Calculated properties

Compound & Space group & Functional & Result \\
\hline
LaAuAsH & P3m1 & PET-MAD-S 1.6 (machine-learned potential) & volume of the unit cell (Z = 1) 74.81 Å³ \\
Mg7Mn2O9 & P-31m & r2SCAN+U & unit-cell volume 174.8 Å³; number of atoms in the cell 18 \\
AgLiCdSiSe4 & I-4 & PBE0 & unit-cell volume 397.1 Å³; number of atoms in the cell 16 \\
orthorhombic zinc tin nitride & Pna21 & GGA-PBEsol & volume of the conventional unit cell (Z = 4) 214.6 Å³ \\
Ga6Sb3SeS2 & C2/m & PET-OMAD-S (machine-learned potential) & unit cell volume (Z = 2) 498.7 Å³; volume per atom 20.78 Å³ \\
Zr3S3Se2Te & P3m1 & rev-vdW-DF2 & volume of the conventional unit cell 220.9 Å³; number of atoms in the cell 9 \\
ZnPb2Sn2Te5 & R3m & vdW-DF-C09 & unit cell volume (hexagonal axes) 933.0 Å³; number of atoms in the cell 30 \\
AgAl & P2/m & r²SCAN & volume of the unit cell (Z = 3) 98.28 Å³; volume per atom 16.38 Å³ \\